Computed values

MACE-MPA-0 (machine-learned potential) predicts that monoclinic BaSiS3 in C2/m has a volume of the conventional unit cell (20 atoms) of 535.5 Å³ and a volume per atom of 26.78 Å³.
r2SCAN predicts that tetragonal GaNiTa in I4mm has a cell volume (Z = 2) of 83.66 Å³.
PBEsol predicts that trigonal In3PAsSb in P3m1 has a conventional cell volume of 175.9 Å³ and a number of atoms in the cell of 6.
r2SCAN gives hexagonal ReFe2Ba3O9 in P63/mmc a unit-cell volume of 401.1 Å³, a number of atoms in the cell of 30 and a volume per atom of 13.37 Å³.